Within DFT-r2SCAN, hexagonal Fe2Pd3Ge3 (iron palladium germanide) [P63/mcm, hexagonal] is found to have a density of 9.58 g/cm³, an energy above competing phases of 61 meV/atom, a cohesive energy of 4.43 eV/atom and a states at Fermi level of 0.23 per eV per atom.

tetragonal Ba2Sr2Bi2O (barium strontium bismuth oxide) [I4/mmm, tetragonal] was studied in DFT-HSE06, where its electronic permittivity equals 8.26, its refractive index equals 2.87, its birefringence equals 0.211, its reflectance below the gap equals 0.234 and its electronic polarisability equals 39.8 Å³ per formula unit.